crystal	symmetry	theory	result
Rh3In	Pm-3m	GGA-PBEsol	unit cell volume 59.40 Å³; number of atoms in the cell 4; volume per atom 14.85 Å³
cubic perovskite strontium titanium trioxide	-	SCAN	cell volume (Z = 1) 59.20 Å³
NaGeP	P63mc	WC	unit cell volume (6 atoms) 130.8 Å³; volume per atom 21.79 Å³
rhombohedral caesium hexafluoroarsenate	R-3m	r2SCAN+rVV10	conventional cell volume (hexagonal axes) 401.0 Å³; number of atoms in the cell 24